At the HSE06 level, Ba3SrTa2Se9 (space group P-3m1, trigonal) shows a theoretical smallest direct gap of 0.892 eV and a hole effective mass m_h* harmonically averaged over directions of 0.603 m₀.

According to DD-RSH-CAM, C16Co3CrNO14 (space group P21/m, monoclinic) (at 6 GPa) has a theoretical smallest direct gap of 4.647 eV.

According to r2SCAN-L, NaLiGeTeO6 (space group R3, rhombohedral) (+2% biaxial strain in (0001), no Poisson relaxation) has a theoretical smallest direct gap of 3.449 eV.

According to HSE06, NaTaO2 (space group R3m, rhombohedral) has a theoretical smallest direct gap of 2.642 eV.

According to evGW0@r2SCAN, CdIn4Se7 (space group C2/c, monoclinic) (cell parameters taken from CdGa4Se7) has a theoretical smallest direct gap of 1.456 eV.

At the HSE06 level, ordered Na0.5Li0.5AuF4 (space group C2/m, monoclinic) ((001)-plane biaxial strain: +2.4%) shows a theoretical smallest direct gap of 4.578 eV, an elastic strain energy of 3.118 meV per atom and a direction-averaged in-plane stress σ_ip (positive for tension) of 1.337 GPa.

According to HSE06, LiSnBr3 (space group P21/m, monoclinic) (+2.25% shear deformation between [100] and [010]) has a theoretical smallest direct gap of 3.527 eV.

At the mBEEF level, Sc4In3N7 (space group I4/mmm, tetragonal) shows a theoretical smallest direct gap of 1.161 eV.

According to mBJ, Cd4Hg2S5Se (space group P3m1) has a theoretical smallest direct gap of 1.035 eV.

According to SCAN+rVV10, La2LuAlO6 (space group I4/m, tetragonal) has a theoretical smallest direct gap of 3.587 eV.

At the LDA level, barium orthosilicate (space group Fddd, orthorhombic) (cell parameters taken from Sr2SiO4) shows a theoretical smallest direct gap of 4.367 eV.

At the HSE06 level, ordered Hg0.75Zn0.25S (space group Amm2, orthorhombic) shows a theoretical smallest direct gap of 0.953 eV.

According to DD-RSH-CAM, Mg3Nb2O8 (space group C2/m) has a theoretical smallest direct gap of 7.961 eV.

According to HSE06, ordered Cd0.2Mg0.8S0.6Te0.4 (space group Imm2, orthorhombic) has a theoretical smallest direct gap of 2.395 eV.

According to B1WC, 3R-molybdenum disulfide (space group R3m, rhombohedral) ((0001)-plane biaxial strain: -2.4%) has a theoretical smallest direct gap of 2.811 eV.

According to PBEsol+SOC, aluminum antimonide ((111)-plane biaxial strain: -1%) has a theoretical smallest direct gap of 1.287 eV. When unstrained AlSb (zincblende, F-43m) is measured, the smallest direct gap is 2.3 eV (0 K, at zone centre).

At the TASK level, yttrium scandate (space group P21/m, monoclinic) (cell parameters taken from LaScO3) shows a theoretical smallest direct gap of 5.722 eV.

According to HSE12s, SrHSBr (space group P63mc, hexagonal) has a theoretical smallest direct gap of 5.206 eV.

According to HSE12s, NaScTe2 (space group P-3m1) has a theoretical smallest direct gap of 2.221 eV.

At the HISS level, copper(I) dicyanamide (space group Cmcm, orthorhombic) ((010)-plane biaxial strain: -1%) shows a theoretical smallest direct gap of 4.716 eV.

According to WC, BaTl2Te4 (space group Cccm, orthorhombic) has a theoretical smallest direct gap of 0.426 eV.

At the r2SCANh level, In4AlN5 (space group R3m) shows a theoretical smallest direct gap of 0.901 eV.

At the M11 level, AlBP2 (space group Pmn21, orthorhombic) shows a theoretical smallest direct gap of 5.582 eV.

According to DD-RSH-CAM, YCd2AsO6 (space group R3, rhombohedral) has a theoretical smallest direct gap of 4.769 eV.